DFT results

At the PBEsol with the coupling to phonons level, CoNi3H8 [Pm-3m] shows a Sommerfeld coefficient γ of 7.16 mJ/(mol K²).
At the PBEsol with the coupling to phonons level, Sc₃ZrC₃O [Pm-3m, No. 221] shows a Sommerfeld coefficient γ of 7.87 mJ/(mol K²).
At the PBEsol with the coupling to phonons level, scandium nickel borocarbide [I4/mmm, No. 139] shows a Sommerfeld coefficient γ of 15.36 mJ/(mol K²).